PBEsol run on PtCu3 (Pmm2), -2% uniaxial strain along [010] finished: longest Cu–neighbour distance in the first coordination sphere = 2.773 Å, avg. transverse strain ε_T = 0.594 %